compound; space group; system; functional; remark; result
Ca2MnRh4As3; P-4m2; -; DFT (r2SCAN); -; net magnetization 0.0 μB per atom
AlCo₃W₂; P4/mmm; keeping the Ti₂Co₃Al lattice; vdW-DF-C09; -; "DOS within ~0.2 eV of E_F 1.332 states/eV per atom; degree of spin polarisation around E_F -30.16 %; maximum local spin moment 1.287 μ_B"
InTe; Fm-3m; -; DFT (r2SCAN); -; "T_c using a Morel–Anderson pseudopotential μ* of 0.10 4.3 K; T_c using a Morel–Anderson pseudopotential μ* of 0.16 2.5 K"
PdCo₂Ti₃; P4/mmm; -; DFT (r2SCAN); -; "Ti-3d N(E_F) per eV per Ti atom 0.98; Co-3d N(E_F) per eV per Co atom 0.22; Pd-4d N(E_F) per eV per Pd atom 0.33"
Ga₂ZnSr; Pnma; -; DFT (r2SCAN); -; "first-neighbor distance r(Ga–Ga) 2.45 Å; NN Zn–Ga separation 2.57 Å; NN Sr–Ga separation 3.25 Å"
NbYbSr₂O₆; P2₁/c; -; r²SCANh; in its own antiferromagnetic order; net magnetization 0.0 μB per atom
TaURbO₆; Imma; -; DFT (r2SCAN); -; "V_zz(Ta) -17.9 ×10²¹ V/m²; Ta quadrupolar asymmetry parameter η_Q 0.08; size of the Ta NMR quadrupolar coupling C_Q 1372 MHz; maximum tantalum nuclear quadrupole resonance (NQR) frequency 294 MHz"
SnAg₄In; C2/m; -; PET-OMat-S (machine-learned potential); -; minimum optical phonon frequency ω_min at the Γ point (imaginary modes negative) 54.48 cm-1
Y3AsS2; P-3m1; -; DFT (r2SCAN); -; "11 component of the elastic stiffness tensor in Voigt notation 163 GPa; 12 component of the elastic stiffness tensor in Voigt notation 47.6 GPa; 13 component of the elastic stiffness tensor in Voigt notation 65.5 GPa; 33 component of the elastic stiffness tensor in Voigt notation 144 GPa; 44 component of the elastic stiffness tensor in Voigt notation 76.9 GPa; 14 component of the elastic stiffness tensor in Voigt notation 26.9 GPa"
Eu4As2O; I4/mmm; (103) surface, ending in half a plane of Eu over As; r²SCAN+rVV10; -; workfunction 2.5 eV
lanthanum substitution for nickel at the NiGe(101)/Ge(111) interface; -; 1.79·10¹⁴ at./cm²; hybrid DFT (HSE06); "another sort of site lies lower; a lone dopant may differ; an idealized interface; the same calculation in r2SCAN failed its lab check"; interfacial segregation energy relative to bulk NiGe -3.41 eV
AuSn2P; R3m; -; DFT (r2SCAN); -; N(E_F) 0.32 per eV per atom